According to r2SCAN+D4, PI₃·H₂O in Cm has a conventional cell volume of 375.9 Å³, a number of formula units Z of 2 and a volume per atom of 26.85 Å³.
According to PET-OMAD-S (machine-learned potential), B5N4P in I-4 has a unit cell volume of 139.1 Å³ and a number of atoms in the cell of 20.
According to PET-OMat-S (machine-learned potential), CoCuGaRu in P4mm has a cell volume of 50.41 Å³ and a number of atoms in the cell of 4.
At the B3LYP level, CuAlTeS in Cc shows a unit-cell volume of 381.3 Å³ and a number of formula units Z of 4.